Calculations on RbAuThTe3 in #63 with r2SCAN+rVV10 yield a principal EFG component Vzz at the Rb site of -0.37 ×10²¹ V/m², a size of the Rb NMR quadrupolar coupling CQ of 1.20 MHz, a highest zero-field quadrupole resonance frequency of the Rb nuclei of 0.625 MHz, a principal EFG component Vzz at the Th site of 8.82 ×10²¹ V/m² and an EFG asymmetry parameter η at the Th site of 0.36.